Simulation summary

Boltzmann transport at a constant relaxation time (r2SCAN's bands fitted to HSE06's, with spin-orbit coupling) run on tetragonal Ga2ZnSiN4 (I-4, No. 82), temperature: 300, bands: hse06, doping: 19 finished: CRTA Seebeck coefficient α at room temperature for 10¹⁹ cm⁻³ electron doping = -147 μV/K, m*_cond (10¹⁹ electrons/cm³, 300 K) = 0.28 m_e, Fermi surface complexity factor at an electron concentration of 10¹⁹ cm⁻³ and 300 K = 1.0, maximum n-type power factor at room temperature (τ = 10 fs) = 2.2 μW/(cm K²), doping-optimised n-type power factor along the most favourable axis at room temperature for a 10 fs scattering time = 2.3 μW/(cm K²), n-type power factor anisotropy at room temperature (best-axis peak over worst-axis value at the same doping) = 1.2